{"formula": "Cr2HfCP", "sg": "Cmcm", "xc": "r2SCAN + spin-orbit coupling", "magnetocrystalline anisotropy constant [MJ/m³]": 0.099, "MCA energy [meV per magnetic atom]": 0.019, "magnetization due to electron spin [T]": 0.13}
{"formula": "Ni2Rh3Ir2", "sg": "P-1", "xc": "r2SCAN + spin-orbit coupling", "magnetocrystalline anisotropy constant [MJ/m³]": 1.60, "MCA energy [meV per magnetic atom]": 0.46, "magnetic anisotropy field HK [T]": 16, "hardness parameter κ": 5.60, "magnetization due to electron spin [T]": 0.25}
{"formula": "RhCa2O4", "sg": "Cmmm", "xc": "r2SCAN + spin-orbit coupling", "magnetocrystalline anisotropy constant [MJ/m³]": 9.57, "MCA energy [meV per magnetic atom]": 5.9}
{"formula": "Fe5Zr4Hf", "sg": "P4/mmm", "xc": "r2SCAN + spin-orbit coupling", "magnetocrystalline anisotropy constant [MJ/m³]": 1.00, "MCA energy [meV per magnetic atom]": 0.20}
{"formula": "Pt5Pd2Fe", "sg": "I4/mmm", "xc": "r2SCAN + spin-orbit coupling", "magnetocrystalline anisotropy constant [MJ/m³]": 3.65, "MCA energy [meV per magnetic atom]": 2.7, "magnetic anisotropy field HK [T]": 16, "hardness parameter κ": 3.74, "upper limit of the energy product [kJ/m³]": 65, "magnetization due to electron spin [T]": 0.57}
{"formula": "V2Ti", "sg": "I4/mmm", "xc": "r2SCAN + spin-orbit coupling", "magnetocrystalline anisotropy constant [MJ/m³]": 0.084, "MCA energy [meV per magnetic atom]": 0.012}
{"formula": "TlCrS2O8", "sg": "P-3", "xc": "r2SCAN + spin-orbit coupling", "magnetocrystalline anisotropy constant [MJ/m³]": -0.0075, "MCA energy [meV per magnetic atom]": -0.0078, "magnetization due to electron spin [T]": 0.21}
{"formula": "Rh2MnCa2", "sg": "Immm", "xc": "r2SCAN + spin-orbit coupling", "magnetocrystalline anisotropy constant [MJ/m³]": 1.11, "MCA energy [meV per magnetic atom]": 0.71}